First-principles data

| Formula | Space group | Functional | Result |
|---|---|---|---|
| half-Heusler MnIrSb | - | DFT (r2SCAN) | unit-cell volume 228.8 Å³; number of atoms in the cell 12; volume per atom 19.07 Å³ |
| EuBeCl₄ | I4₁/a, No. 88 | DFT (r2SCAN) | conventional cell volume (Z = 4) 548.4 Å³; volume per atom 22.85 Å³ |
| Zr₂Co | I4/mcm, No. 140 | MACE-MPA-0 (a learned potential that was trained on PBE), at its own relaxed structure and not DFT's | volume of the unit cell 221.6 Å³; number of formula units Z 4; volume per atom 18.47 Å³ |
| CaI₃(SCN) | Pmn2₁, No. 31 | r2SCAN+rVV10 | unit-cell volume 421.0 Å³; number of formula units Z 2 |
| anti-Ruddlesden-Popper Ba4Sb2O | I4/mmm | r2SCAN+rVV10 | conventional cell volume (Z = 2) 502.2 Å³; volume per atom 35.87 Å³ |
| Ca₁₆AuSi₇O₃₂ | Cm, No. 8 | HSEsol | cell volume V (112 atoms) 1527 Å³; volume per atom 13.63 Å³ |
| Cu(NO₃)₂ | P1̄, No. 2 | r2SCAN+U+rVV10 | volume of the unit cell (36 atoms) 455.4 Å³ |
| Sn₂GeSi | P3m1, No. 156 | DFT (r2SCAN) | volume of the conventional unit cell 111.7 Å³; number of formula units Z 1 |
| Rb₂TlAgBr₆ | Fm3̄m, No. 225 | DFT (r2SCAN) | unit-cell volume 1360 Å³; number of atoms in the cell 40 |
| WO₃ | P4̄2₁m, No. 113 | PET-OMat-S (machine-learned potential) | volume of the conventional unit cell 229.6 Å³; number of atoms in the cell 16 |
| LuIn₂Al | P4/mmm, No. 123 | DFT (r2SCAN) | unit cell volume 87.08 Å³; number of formula units Z 1 |
| D022 VAl3 | I4/mmm | DFT-PBEsol | cell volume 115.2 Å³; number of formula units Z 2 |
| LaHfSbO₆ | P6̄c2, No. 188 | DFT (r2SCAN) | unit cell volume (Z = 2) 260.8 Å³ |
| TiNi₂In₂ | P3̄m1, No. 164 | DFT (r2SCAN) | volume of the conventional unit cell (Z = 1) 82.40 Å³ |
| LiAgIn2Sn2Se8 | Imm2 | DFT (r2SCAN) | unit cell volume (28 atoms) 722.0 Å³ |
| Cu₂CoHfSe₄ | I4̄2m, No. 121 | DFT-PBEsol | volume of the conventional unit cell 345.4 Å³; number of formula units Z 2 |